Simulation summary

We ran r²SCAN+rVV10 on Ba4RhNBr2 [P2/m, #10] and found that its b-axis hole mass m_h,b is 0.67 m_e, its effective mass of holes at 2° to the a-axis is 1.7 m_e and its effective mass of holes at 2° to the ab-plane normal is 2.1 m_e.